WMo3 (space group P-1) was studied in PET-OMat-S (machine-learned potential), where its volume of the unit cell equals 127.1 Å³ and its number of formula units Z equals 2.